{"compound": "TaW4MoP6", "space_group": "P3m1", "method": "PBEsol+DMFT", "electronic heat capacity coefficient γ [mJ/(mol K²)]": 19.70}
{"compound": "CaCuAs", "space_group": "P63/mmc", "method": "r2SCAN", "vibrational entropy (50 K) [J/(mol K)]": 9.3, "vibrational entropy (100 K) [J/(mol K)]": 34.5, "vibrational entropy (200 K) [J/(mol K)]": 75.9, "vibrational entropy (298 K) [J/(mol K)]": 103.5, "vibrational entropy (600 K) [J/(mol K)]": 154.5, "vibrational entropy (1000 K) [J/(mol K)]": 192.3}
{"compound": "Sr2BeReN4", "space_group": "P21/m", "method": "r2SCAN", "energy above hull [meV/atom]": 4, "cohesive energy [eV/atom]": 5.21, "states at Fermi level [per eV per atom]": 0.25, "unenhanced Sommerfeld coefficient [mJ/(mol K²)]": 4.80, "density [g/cm³]": 6.05, "formation energy with spin-orbit coupling [eV/atom]": -0.945}
{"compound": "Ti3Pd4Zn2", "space_group": "C2/m", "method": "r2SCAN", "energy above hull [meV/atom]": 23, "cohesive energy [eV/atom]": 4.27, "states at Fermi level [per eV per atom]": 0.53, "unenhanced Sommerfeld coefficient [mJ/(mol K²)]": 11.25, "density [g/cm³]": 8.68}
{"compound": "Ni3Te4", "space_group": "C2/m", "method": "r2SCAN", "energy above hull [meV/atom]": 31, "cohesive energy [eV/atom]": 3.48, "states at Fermi level [per eV per atom]": 0.54, "unenhanced Sommerfeld coefficient [mJ/(mol K²)]": 8.89, "density [g/cm³]": 7.99, "formation energy with spin-orbit coupling [eV/atom]": -0.184}
{"compound": "Ca2Ni3Ge5", "space_group": "Ibam", "method": "r2SCAN", "energy above hull [meV/atom]": 0.0, "cohesive energy [eV/atom]": 4.26, "states at Fermi level [per eV per atom]": 0.34, "unenhanced Sommerfeld coefficient [mJ/(mol K²)]": 8.1, "density [g/cm³]": 6.17}
{"compound": "Ba2SrF8", "space_group": "C2/m", "method": "r2SCAN", "isochoric heat capacity (50 K) [J/(mol K)]": 69, "isochoric heat capacity (100 K) [J/(mol K)]": 158, "isochoric heat capacity (200 K) [J/(mol K)]": 231, "isochoric heat capacity (298 K) [J/(mol K)]": 253, "isochoric heat capacity (600 K) [J/(mol K)]": 268, "isochoric heat capacity (1000 K) [J/(mol K)]": 273}
{"compound": "Eu2BiFeO7", "space_group": "Imma", "method": "r2SCAN+U", "energy above hull [meV/atom]": 1, "states at Fermi level [per eV per atom]": 0.34, "unenhanced Sommerfeld coefficient [mJ/(mol K²)]": 8.8, "density [g/cm³]": 7.77, "formation energy with spin-orbit coupling [eV/atom]": -2.220}
{"compound": "Pa7Tl", "space_group": "Fm-3m", "method": "r2SCAN", "energy above hull [meV/atom]": 10, "cohesive energy [eV/atom]": 5.83, "states at Fermi level [per eV per atom]": 1.65, "unenhanced Sommerfeld coefficient [mJ/(mol K²)]": 31.12, "density [g/cm³]": 15.33, "formation energy with spin-orbit coupling [eV/atom]": -0.002}
{"compound": "Ba2CaIn2Bi4", "space_group": "C2/m", "method": "r2SCAN+rVV10", "energy above hull [meV/atom]": 0.0, "cohesive energy [eV/atom]": 3.25, "states at Fermi level [per eV per atom]": 0.20, "unenhanced Sommerfeld coefficient [mJ/(mol K²)]": 4.32, "density [g/cm³]": 7.33, "formation energy with spin-orbit coupling [eV/atom]": -0.778}
{"compound": "Sr2BiZrO6", "space_group": "P21/c", "method": "r2SCAN", "energy above hull [meV/atom]": 55, "cohesive energy [eV/atom]": 5.60, "states at Fermi level [per eV per atom]": 0.28, "unenhanced Sommerfeld coefficient [mJ/(mol K²)]": 6.5, "density [g/cm³]": 6.46, "formation energy with spin-orbit coupling [eV/atom]": -2.690}
{"compound": "KBi2VO6", "space_group": "Cc", "method": "r2SCAN+rVV10, harmonic, at constant volume", "harmonic heat capacity at 298 K by r2SCAN [J/(mol K)]": 201}
{"compound": "Si0.81La0.14Al0.05O0.655N0.833 glass", "method": "r2SCAN+rVV10", "remark": "a learned potential made the glass", "vibrational entropy at 300 K [k_B per atom]": 1.60, "zero-point energy [meV/atom]": 101}
{"compound": "ThGeS", "space_group": "I4/mmm", "method": "r2SCAN", "energy above hull [meV/atom]": 0.0, "cohesive energy [eV/atom]": 5.84, "states at Fermi level [per eV per atom]": 0.22, "unenhanced Sommerfeld coefficient [mJ/(mol K²)]": 1.53, "density [g/cm³]": 8.28, "formation energy with spin-orbit coupling [eV/atom]": -1.583, "observed": "ThGeS (tetragonal, P4/nmm): density = 8.46 g/cm³ (powder, X-ray density)"}
{"compound": "TiNbAs", "space_group": "Pmmn", "method": "r2SCAN", "energy above hull [meV/atom]": 63, "cohesive energy [eV/atom]": 5.41, "states at Fermi level [per eV per atom]": 0.58, "unenhanced Sommerfeld coefficient [mJ/(mol K²)]": 4.08, "density [g/cm³]": 7.13}
{"compound": "La2NiRh2Si3", "space_group": "Amm2", "method": "r2SCAN", "energy above hull [meV/atom]": 3, "cohesive energy [eV/atom]": 5.68, "states at Fermi level [per eV per atom]": 0.45, "unenhanced Sommerfeld coefficient [mJ/(mol K²)]": 8.56, "density [g/cm³]": 7.04}